## VRhCoIr [Pmmm, orthorhombic], +0.8% biaxial strain in the (001) plane
r2SCAN results
maximum first-shell bond length around cobalt: 2.656 Å
out-of-plane strain ε$_{⊥}$ for the (001) orientation: -0.663 %